| Compound | Symmetry | Functional | Static dielectric constant ε<sub>0</sub> | measured |
|---|---|---|---|---|
| MgMoO<sub>4</sub> | I4<sub>1</sub>/a, No. 88 | PBEsol | 19.4 | MgMoO4 (C2/m): static permittivity 7.07 (ceramic, at microwave frequency) |